Within DD-RSH-CAM, an indium dopant on a cadmium site (InCd) in Cd3 Mg1 S4 (#215) is found to have a (1+/0) donor level above the valence band of 3.34 eV and a (1+/0) donor level below the conduction band of 0.04 eV.

Within HSE06+D3, Ga1 In1 P2 S8 (#16) is found to have a frequency of the highest optical mode at Γ calculated with the HSE06 hybrid functional, neglecting LO–TO splitting of 586 cm⁻¹, an absolute Raman efficiency of the dominant line in the 150 to 450 cm⁻¹ window at the HSE06 level of 385.0 10⁻⁹ per cm and steradian, an integrated intensity of the strongest Raman peak between 150 and 450 cm⁻¹ relative to the whole spectrum (HSE06) of 23 % and a total Raman dS/dΩ (HSE06, non-LO modes, 150–450 cm⁻¹) of 1419.2 10⁻⁹ per cm and steradian.

Co1 Ge1 O6 Tl2 (#146) was studied in r2SCAN+U, where its Neel temperature equals 4.0 K, its magnetic ordering temperature in the mean-field approximation equals 9.5 K, its Weiss temperature equals -27 K, its magnon energy bandwidth equals 3.1 meV and its maximum magnon propagation speed equals 1.8 km/s.

Within r²SCAN, In1 N1 Sc2 (#194) is found to have a shear modulus G of 75 GPa and an elastic modulus (E) of 183 GPa.

Within GW (G0W0 from r2SCAN), N8 Si5 Sn1 (#82) is found to have a calculated bandgap of 5.02 eV.

Within r2SCAN+U+rVV10, Br8 Ge2 Mn1 Tl1 (#2) is found to have a ΔE_hull of 124 meV/atom, a ρ_calc of 4.74 g/cm³ and a spin-orbit-corrected formation energy per atom of -0.695 eV/atom.

As1 Sn1 Y2 (#166) was studied in r2SCAN+rVV10, where its atomic volume equals 26.8 Å^3/atom.

Within HSE06+D3, Nd2S3 (Pnma) (remark: 4f levels left out) is found to have a calculated smallest direct gap of 1.39 eV. Experimentally, Nd2S3 (γ, Th3P4-defect structure, I-43d) has an optical gap of 3.0 eV (approximate value, optical absorption).

Within r²SCAN, Ba3 Mo1 O9 Rh2 (#194) is found to have a formation energy of -2.29 eV/atom.

Ta1 W1 (#74) was studied in r²SCAN, where its density of electronic states at ε_F equals 0.68 per eV per atom.

Ca2PdCu (P21/m) was studied in r²SCAN, where its imaginary dielectric function ε_2 (interband only) at 3 eV equals 6.5 and its imaginary dielectric function ε_2 (interband only) at 5 eV equals 4.0.

Within r2SCAN+rVV10, the tetragonal LuPO4(100)/cubic Si(111) interface is found to have a closest atomic contact across the interface of 1.89 Å.

Within r2SCAN+rVV10, Pb1 Sr4 Te5 (#139) is found to have an ab-plane effective electron mass of 0.15 mₑ.

Within HSE, the zinc vacancy (VZn) in As2 O9 Zn4 (#14) (4e Wyckoff site, (x, y, z) = (0.29, 0.74, 0.96)) is found to have a (1-/2-) double acceptor level above the valence band of 1.49 eV and a (1-/2-) double acceptor level below the conduction band of 2.31 eV.

Nb2 O5 (#19) was studied in r²SCAN, where its electron effective mass m* equals 4.90 mₑ. In the lab, Nb2 O5 (α) shows an electron mass of 4 m_e (oxygen-deficient, n-type, Seebeck effect).

C8H8ClN3S (#2) was studied in r2SCAN+rVV10, where its shear modulus G equals 6.8 GPa, its elastic modulus (E) equals 17.7 GPa, its Poisson's coefficient ν equals 0.30, its ρ_calc equals 1.57 g/cm³, its bulk modulus −V(∂P/∂V) equals 12.0 GPa and its universal elastic anisotropy index equals 8.8.

Within r2SCAN with HSE06 band edges, a lanthanum dopant on a barium site (LaBa) in Ag1 Ba1 F1 Se1 (#129) (under the most favorable growth conditions for the defect) (remark: further charges may be stable) is found to have a formation energy with the Fermi level at midgap of 0.36 eV.

the SiC(100) [F-43m]/tetragonal InGaAs2(100) [zincblende (110)] interface was studied in r2SCAN+rVV10 with HSE06 band edges, where its ΔE_v (SiC relative to InGaAs2) equals -1.35 eV and its ΔE_c (SiC relative to InGaAs2) equals 0.31 eV.

Mg on Y's site in YScO3 (Ibca) (site 8e at 0 0.25 0.04) was studied in DD-RSH-CAM, where its (2+/1+) double donor level above the valence band equals 1.76 eV, its (2+/1+) double donor level below the conduction band equals 5.18 eV, its (1+/0) donor level above the valence band equals 1.95 eV, its (1+/0) donor level below the conduction band equals 4.99 eV, its (0/1-) acceptor level above the valence band equals 2.18 eV and its (0/1-) acceptor level below the conduction band equals 4.76 eV.

the InAs/In0.4375Al0.5625As interface (substrate: InP(110)) was studied in HSE06 with spin–orbit coupling, where its ΔE_c (In0.4375Al0.5625As relative to InAs) equals 0.659 eV, its ΔE_v (InAs relative to In0.4375Al0.5625As) equals 0.463 eV, its calculated energy gap of InAs equals 0.375 eV and its calculated energy gap of In0.4375Al0.5625As equals 1.50 eV.

Within r²SCAN, La1 Mg11 Pt1 (#12) is found to have a hyperbolic window width of 0.00 eV and a mean ε2 over 800–2500 nm (interband only, no Drude term) of 54.

Au4 Mg1 Y3 (#166) was studied in r²SCAN, where its hyperbolic window width equals 0.00 eV and its mean ε2 over 800–2500 nm (interband only, no Drude term) equals 39.

Na1 P1 Sn1 (#186) was studied in r2SCAN+rVV10, where its F_vib(50 K) equals 30 meV/atom, its F_vib(100 K) equals 25 meV/atom, its F_vib(200 K) equals 4 meV/atom, its F_vib(298 K) equals -28 meV/atom, its F_vib(600 K) equals -169 meV/atom and its F_vib(1000 K) equals -415 meV/atom.

TiCu2 (P6/mmm) was studied in MACE-MPA-0 (machine-learned potential), where its atomic volume equals 13.6 Å^3/atom.